| Compound | Symmetry | Functional | Remark | ΔH$_{mix}$ relative to PuB$_{2}$C (R$\bar{3}$m) and LaB$_{2}$C (R$\bar{3}$m) [meV/atom] |
|---|---|---|---|---|
| B$_{6}$C$_{3}$La$_{2}$Pu | R$\bar{3}$m | LDA | not the ground state; doubtful: it includes the strain energy of another functional's geometry | 70.89 |